Al1 Ga1 P1 Sb1 (Pm) by PET-OMAD-S (machine-learned potential) -> conventional cell volume 192.9 Å³, number of formula units Z 2
fluorite-type AuGa2 by PBE+D3 -> unit cell volume (12 atoms) 228.8 Å³
O2 Si1 (P61) by r2SCAN -> unit-cell volume (18 atoms) 269.5 Å³, volume per atom 14.97 Å³
TaCr2MnO8 (tantalum chromium manganese oxide) (Cm) by SevenNet-l3i5 (machine-learned potential) -> cell volume 297.5 Å³, number of formula units Z 2
La1 S1 Se1 Tl1 (P-6m2) by r2SCAN -> unit cell volume (Z = 2) 247.1 Å³, volume per atom 30.89 Å³
tetragonal rutile SnO2 by SevenNet-l3i5 (machine-learned potential) -> unit cell volume 75.67 Å³, number of formula units Z 2, volume per atom 12.61 Å³
As2 Ga1 In3 P2 (P-4m2) by PBE+D3 -> volume of the unit cell 418.1 Å³, number of formula units Z 2, volume per atom 26.13 Å³
CuZn2F6 (copper zinc fluoride) (Pnnm) by r2SCAN+U -> cell volume (Z = 2) 216.9 Å³
LaYO2 (R-3m) by PBEsol -> conventional cell volume (hexagonal axes) 243.6 Å³, number of atoms in the cell 12
rocksalt TaC by MACE-MPA-0 (machine-learned potential) -> volume of the conventional unit cell (8 atoms) 89.30 Å³
CaHo4N4 (P2/m) by r2SCAN -> cell volume V 589.7 Å³, number of formula units Z 4, volume per atom 16.38 Å³
MnRh14Cu (P4/mmm) by r2SCAN -> unit-cell volume (16 atoms) 218.1 Å³
intermetallic Mn2FeAl (Imm2) by r2SCAN -> conventional cell volume 103.6 Å³, number of atoms in the cell 8, volume per atom 12.95 Å³
NaLiNb2S6 (sodium lithium niobium sulfide) (R32) by MACE-MPA-0 (machine-learned potential) -> volume of the conventional unit cell (hexagonal axes) 624.4 Å³, number of formula units Z 3, volume per atom 20.81 Å³
MgCdZn2Se3S (Cm) by r2SCAN+D3(BJ)-ATM -> unit cell volume 381.8 Å³, number of atoms in the cell 16
Ta3V3C (tantalum vanadium carbide) (Fd-3m) by r2SCAN -> unit cell volume (Z = 16) 1595 Å³